- Ni₂Th (Cmmm): DFT (PBE) unit cell volume (6 atoms) 110.6 Å³, volume per atom 18.44 Å³
- AlCuY (P6̄2m): DFT (PBEsol) unit cell volume 167.2 Å³, number of atoms in the cell 9
- Mg2Si2GeO8 (C2): DFT (PBEsol) unit cell volume (26 atoms) 246.4 Å³
- Pt₂TiS₂Se₄ (P3m1): r2SCAN+D3(BJ) unit cell volume 186.3 Å³, number of formula units Z 1
- Pt₂Pd₃RhSi₃ (Amm2): DFT (PBE) unit cell volume (18 atoms) 261.9 Å³, volume per atom 14.55 Å³
- CoCrO₅P (C2/m): r2SCAN+U unit cell volume 380.8 Å³, number of formula units Z 4
- Cd₃MgS₂Se₂ (Pm): PBEsol+U unit cell volume 207.3 Å³, number of formula units Z 1
- carbon (C) (Fd3̄m): DFT (PBEsol) unit cell volume (8 atoms) 45.05 Å³
- ordered In₀.₂₅Ga₀.₇₅Sb (P4̄3m): DFT (r2SCAN) unit cell volume (8 atoms) 243.1 Å³
- AgLiCs₂Cl₆ (I4/mmm): r2SCAN+rVV10 unit cell volume (Z = 2) 542.0 Å³, volume per atom 27.10 Å³
- WNbS₄ (P6̄m2): rev-vdW-DF2 unit cell volume 111.4 Å³, number of atoms in the cell 6, volume per atom 18.57 Å³
- NaGdSe2 (R-3m): hybrid DFT (HSE06) unit cell volume (hexagonal axes, 12 atoms) 315.7 Å³
- TiMoC (R-3m): DFT (PBEsol) unit cell volume (hexagonal axes, Z = 6) 223.5 Å³
- Al₃Li₄F₁₃ (P4̄3m): DFT (PBE) unit cell volume (Z = 1) 542.6 Å³, volume per atom 27.13 Å³
- Al₂YLa (I4/mmm): PET-OMAD-S (machine-learned potential) unit cell volume (Z = 2) 194.6 Å³, volume per atom 24.32 Å³
- zinc-blende GaSb (F-43m): DFT (PBEsol) unit cell volume (8 atoms) 228.4 Å³
- Rb4Mg3Hg3Te8 (I222): r2SCAN+rVV10 unit cell volume (36 atoms) 1285 Å³, volume per atom 35.70 Å³
- AgCu3Au4Sn4 (C2/m): MACE-MPA-0 (machine-learned potential) unit cell volume (24 atoms) 468.0 Å³
- Y₈C₂BiPb₃ (Amm2): PET-MAD-S 1.6 (machine-learned potential) unit cell volume 744.4 Å³, number of formula units Z 2
- Cu2HgSiSSe3 (Cm): PET-OMat-S (machine-learned potential) unit cell volume 356.3 Å³, number of formula units Z 2
- SnVTiTaS₈ (P2/m): DFT-LDA unit cell volume (Z = 1) 220.6 Å³, volume per atom 18.39 Å³
- BiMgCaI (R3̄m): vdW-DF3-opt1 unit cell volume (hexagonal axes, 24 atoms) 804.1 Å³
- Zr₃SrBaO₈ (Cm): DFT (r2SCAN) unit cell volume (Z = 2) 416.3 Å³
- Al₅GaSb₆ (Pm): PET-OMAD-S (machine-learned potential) unit cell volume 348.5 Å³, number of atoms in the cell 12
- Al₂Ga₅As₄Sb₃ (R3m): HISS unit cell volume (hexagonal axes) 1051 Å³, number of atoms in the cell 42, volume per atom 25.03 Å³
- RuThAsO (P4/nmm): DFT (r2SCAN) unit cell volume (Z = 2) 135.4 Å³
- Cu₄YP₂ (P4₂/mnm): DFT (PBEsol) unit cell volume (14 atoms) 191.5 Å³
- TaRu2In (Fm-3m): hybrid DFT (HSE06) unit cell volume 251.1 Å³, number of atoms in the cell 16
- Zn₄CdSSe₄ (Imm2): DFT (r2SCAN) unit cell volume 463.5 Å³, number of atoms in the cell 20
- Ti₃O (P3̄1c): DFT (r2SCAN) unit cell volume 216.0 Å³, number of formula units Z 4
- Al₂GaInP₄ (P3m1): DFT (PBEsol) unit cell volume 172.3 Å³, number of formula units Z 1, volume per atom 21.53 Å³
- Al₂TeSe (R3m): DFT-LDA unit cell volume (hexagonal axes) 319.6 Å³, number of formula units Z 3